crystal & space group & functional & volume of the conventional unit cell (hexagonal axes, 30 atoms) [Å³] & volume per atom [Å³] \\
\hline
CrZrTi2S6 & R3 & r²SCAN & 564.6 & 18.82 \\